Computed values

When PaS2I [Pmmn] is calculated with r2SCAN+rVV10, the energy above hull is 0.0 meV/atom, the cohesive energy is 5.18 eV/atom, the density is 5.87 g/cm³ and the formation energy with spin-orbit coupling is -1.582 eV/atom.